First-principles data

* baddeleyite-type HfO₂, substitutional In on the Hf site next to substitutional Sc on the Hf site (In_Hf–Sc_Hf): r²SCAN (remark: the host may rearrange around In_Hf–Sc_Hf(+1)) (0/+) level relative to the valence band maximum 0.64 eV
* Ba2Sn3O8 in C2/m, Nd on Ba's site: HSE (remark: further charges may be stable; 4f levels left out) (0/+) level relative to the valence band maximum 3.81 eV, (0/+) level's depth below the conduction band minimum 0.05 eV
* O₆₆.₆₇Zr₃₃.₃₃ glass, substitutional Os on the Zr site (Os_Zr), average over sites: HSE (remark: this method failed its lab check; a learned potential made the glass) (+/2+) level relative to the valence band maximum 1.55 eV, (+/2+) level's depth below the conduction band minimum 3.66 eV, (0/+) level relative to the valence band maximum 2.58 eV, (0/+) level's depth below the conduction band minimum 2.63 eV, (-/0) level relative to the valence band maximum 3.25 eV, (-/0) level's depth below the conduction band minimum 1.96 eV
* diamond cubic Si, Bi on a lattice site next to Pt on a lattice site (Bi_Si–Pt_Si): r²SCAN (remark: at or just beyond a band edge in HSE06) (+/2+) level relative to the valence band maximum -0.07 eV
* trigonal Li₂HfF₆ in #162, substitutional Mg on the Li site (Mg_Li): r2SCAN with HSE06 band edges (remark: further charges may be stable) (0/+) level relative to the valence band maximum 7.85 eV, (0/+) level's depth below the conduction band minimum 2.06 eV
* rhombohedral ordered LiTa₀.₁₂₅Nb₀.₈₇₅O₃ in #146, substitutional Ti on the Ta site (Ti_Ta): r2SCAN with HSE06 band edges (remark: further charges may be stable) (2+/3+) level relative to the valence band maximum 1.04 eV, (2+/3+) level's depth below the conduction band minimum 3.99 eV, (-/2+) level's depth below the conduction band minimum 3.79 eV
* rhombohedral Sn₂O₃ in #148, vacancy on the O sublattice (V_O): DD-RSH-CAM (remark: further charges may be stable) (3-/2-) level relative to the valence band maximum 3.75 eV, (3-/2-) level's depth below the conduction band minimum 0.14 eV
* rutile GeO2 in P42/mnm, Al on Ge's site next to N on O's site: r²SCAN (remark: Al_Ge–N_O(+3) has rearranged away from the named sites) (-/3+) level relative to the valence band maximum 0.12 eV